First-principles data

Q: What does r²SCAN give for the (001) surface plane of triclinic Cu₉O₂(PO₄)₄(OH)₂ (P1̄) (outermost layer O (out of CuO), subsurface CuO, P (out of OP), half a layer of O, half a layer of O, O (out of OP), H, Cu, Cu (out of CuO) and O, from the bulk band edges)?
A: The surface ionization potential is 6.8 eV.